Calculated properties

According to r²SCAN, K₂PuSi₂O₆ (space group R3̄m, #166) has a hole mass (in the ab plane) of 2.4 m_e and a hole mass (along c) of 1.7 m_e.
At the r2SCAN+rVV10 level, Sn4SiSe6 (space group Cc) shows a hole mass (along a) of 0.17 m_e, a hole mass (normal to the ab plane) of 2.4 m_e and a hole mass (along b) of 5.5 m_e.
At the r2SCAN+rVV10 level, Rb5AgPoO2 (space group P4/mmm) shows a hole mass (in the ab plane) of 1.9 m_e and a hole mass (along c) of 15 m_e.
At the r2SCAN+U level, MgZnNiF₆ (space group P3̄1c, #163) shows a hole mass (in the ab plane) of 9.6 m_e and a hole mass (along c) of 5.8 m_e.
According to r²SCAN, NaAcTiO₄ (space group P4/nmm, #129) has a hole mass (in the ab plane) of 1.6 m_e.
At the r²SCAN level, BaRhTaO₆ (space group P312, #149) shows a hole mass (in the ab plane) of 3.2 m_e.
According to r²SCAN, BaYZn₃GaO₇ (space group P6₃mc, #186) has a hole mass (in the ab plane) of 2.0 m_e.
According to r²SCAN, Al2O3 (space group P1) has a hole mass (at 12° from a) of 3.0 m_e, a hole mass (at 12° from the normal to the ac plane) of 14 m_e and a hole mass (at 9° from the normal to the ab plane) of 47 m_e.